First-principles data

When O vacancy in LaSb3O9 (Cmcm) (site 16h at 0.2 0.11 0.1) is calculated with DD-RSH-CAM (remark: further charges may be stable), the (2+/0) level relative to the valence band maximum is 3.59 eV and the (2+/0) level's depth below the conduction band minimum is 1.46 eV.
When the (V(Al) + Y(Al)) complex in wurtzite AlN (#186) is calculated with PBE0 (remark: Y_Al–v_Al can rearrange into a lower defect), the (0/-) level relative to the valence band maximum is 2.06 eV, the (-/2-) level relative to the valence band maximum is 2.66 eV and the (2-/3-) level relative to the valence band maximum is 3.22 eV.
We ran HSE06 on substitutional vanadium on the In site in Bi3InMo2O12 (#15) and found that its (2+/+) level relative to the valence band maximum is 1.65 eV, its (2+/+) level's depth below the conduction band minimum is 2.30 eV, its (+/0) level relative to the valence band maximum is 1.91 eV and its (+/0) level's depth below the conduction band minimum is 2.04 eV.
When a V(B) center in Ba3Si2B6O16 (#2) (site 2i at 0.48 0.09 0.25) is calculated with r2SCAN with HSE06 band edges (remark: further charges may be stable), the (+/0) level relative to the valence band maximum is 1.65 eV, the (+/0) level's depth below the conduction band minimum is 5.72 eV, the (0/-) level relative to the valence band maximum is 2.03 eV, the (0/-) level's depth below the conduction band minimum is 5.34 eV, the (-/2-) level relative to the valence band maximum is 2.48 eV and the (-/2-) level's depth below the conduction band minimum is 4.89 eV.
We ran DD-RSH-CAM on a Mg(Y) center in rock-salt YN (#225) and found that its (0/-) level relative to the valence band maximum is 0.00 eV and its (0/-) level's depth below the conduction band minimum is 1.09 eV.
When an Al(Ti) center in rutile TiO2 is calculated with HSE06 (remark: sensitive to the host's soft mode), the (+/0) level relative to the valence band maximum is 0.31 eV, the (+/0) level's depth below the conduction band minimum is 3.08 eV, the (0/-) level relative to the valence band maximum is 0.32 eV and the (0/-) level's depth below the conduction band minimum is 3.06 eV.
We ran r2SCAN+rVV10 with HSE06 band edges on a Tb(K) center in K4GeSe4 (#218) (site 24i at 0.09 0.35 0.87) (remark: 4f levels left out) and found that its (0/2-) level relative to the valence band maximum is 2.65 eV and its (0/2-) level's depth below the conduction band minimum is 0.58 eV.
When a Li(Zn) center in brannerite-type ZnV2O6 is calculated with HSE06, the (3+/2+) level relative to the valence band maximum is 0.02 eV and the (3+/2+) level's depth below the conduction band minimum is 3.80 eV.